According to DFT (r2SCAN), Ga$_{2}$Be$_{2}$Te$_{4}$Se [C2, no. 5] has a cell volume V of 471.6 Å³ and a number of atoms in the cell of 18. At the DFT (r2SCAN) level, ordered In$_{0.5}$Ga$_{0.5}$As$_{0.25}$P$_{0.5}$Sb$_{0.25}$ [P2, no. 3] shows a volume of the unit cell (8 atoms) of 205.3 Å³ and a volume per atom of 25.66 Å³. At the PET-OMat-S (machine-learned potential) level, ceria (CeO$_{2}$) [Fm$\bar{3}$m, no. 225] shows a cell volume V (12 atoms) of 163.0 Å³. At the PET-OMat-S (machine-learned potential) level, ordered SrHgP$_{0.5}$As$_{0.5}$ [P$\bar{6}$m2, no. 187] shows a conventional cell volume (6 atoms) of 163.0 Å³.